Simulation summary

Task: estimate the PBEsol+DMFT result for trigonal AuNiCo6In4 intermetallic (P3m1).
Answer: largest paramagnetic-state d-shell local moment at long times 1.806 Bohr magnetons and largest instantaneous d-electron local moment 1.959 Bohr magnetons

Q: What does vdW-DF3-opt2 give for SbO2 (Pna21)?
A: The formation energy is -1.48 eV/atom.
Experiment gives it a formation enthalpy of -1.55 eV/atom (orthorhombic, 298 K).